Zn₂LaSbAs (P4/nmm) by PET-OMat-S (machine-learned potential) → conventional cell volume (10 atoms) 234.4 Å³
AgTlTe₂ (I4̄m2) by HSE06+D3 → conventional cell volume (8 atoms) 217.5 Å³, volume per atom 27.19 Å³
AlOF (P21/c) by r2SCAN meta-GGA → conventional cell volume (12 atoms) 127.0 Å³
In2SiO5 (Pnma) by MACE-MPA-0 (machine-learned potential) → conventional cell volume (Z = 4) 446.1 Å³
BaSrMgGa2As4 (Cm) by SevenNet-l3i5 (machine-learned potential) → conventional cell volume (18 atoms) 457.7 Å³
NbTaO₅ (Pmm2) by PET-OMAD-S (machine-learned potential) → conventional cell volume 193.7 Å³, number of atoms in the cell 14, volume per atom 13.84 Å³
Zn₂MgSSe₂ (I4̄m2) by HSE06 hybrid DFT → conventional cell volume 276.1 Å³, number of atoms in the cell 12, volume per atom 23.01 Å³
SnPbP₂ (P3m1) by RPBE+D3 → conventional cell volume 127.6 Å³, number of formula units Z 1, volume per atom 31.91 Å³